Formula	Space group	Case	Theory	Computed minimum direct band gap [eV]
C3I6	P-1	on the lattice of C3Br6	HSE06+D3(BJ)	1.207